{"formula": "tetragonal Rb₂PdH₂", "sg": "I4/mmm", "xc": "HSE06", "total moment μ_tot [μB per formula unit]": 0.00}
{"formula": "PdMoF5", "sg": "Amm2", "xc": "r2SCAN+U", "total moment μ_tot [μB per formula unit]": 0.00}
{"formula": "cubic Laves phase LaRu₂", "xc": "r²SCAN", "total moment μ_tot [μB per formula unit]": 0.00}
{"formula": "Zn3N2", "sg": "Ia-3", "xc": "r2SCAN+rVV10", "total moment μ_tot [μB per formula unit]": 0.00}
{"formula": "monoclinic CoNiCuSn", "sg": "P2₁/m", "xc": "r²SCAN", "remark": "another spin order may be lower", "total moment μ_tot [μB per formula unit]": 1.77}
{"formula": "orthorhombic CsVO₂", "sg": "Pnma", "xc": "PBE+U", "total moment μ_tot [μB per formula unit]": 0.00}
{"formula": "Eu2ZnSn3", "sg": "P63/mmc", "xc": "r²SCAN", "remark": "the magnetic order is undecided", "total moment μ_tot [μB per formula unit]": 0.00}
{"formula": "hexagonal AcH₃ (actinium trihydride)", "sg": "P6₃/m", "xc": "r2SCAN+rVV10", "total moment μ_tot [μB per formula unit]": 0.00}